[r2SCAN with HSE06 band edges] clinopyroxene ZnSiO3 (C2/c), interstitial H: E(+1/-1) - E_VBM = 4.36 eV, E_CBM - E(+1/-1) = 1.19 eV
[r2SCAN+rVV10 with HSE06 band edges] tetragonal Sr4SbAsO (I4mm, #107), Ho-on-Sr substitution (Ho_Sr), Wyckoff position 4b at (0, 0.5, 0.16) (remark: further charges may be stable; 4f levels left out): E(+1/0) - E_VBM = 1.73 eV, donor ionization energy (+1/0) = 0.01 eV
[HSE06] Ag2In2SeS3 (C2), N on S's site, site 2b at 0 0.25 0.5: acceptor ionization energy (0/-1) = 0.42 eV, E_CBM - E(0/-1) = 0.92 eV
[r2SCAN with HSE06 band edges] tetragonal Ca2ZnN2 (I4/mmm, #139), Ca self-interstitial (Ca_i) (remark: further charges may be stable): E(+2/+1) - E_VBM = 0.68 eV, E_CBM - E(+2/+1) = 0.97 eV, E(+1/0) - E_VBM = 1.47 eV